InAuAs2 in No. 12, +0.8% (001) biaxial strain by r2SCAN meta-GGA => largest As–ligand distance in the first coordination shell 2.549 angstrom, relative change in the (001) interplanar spacing -0.866 %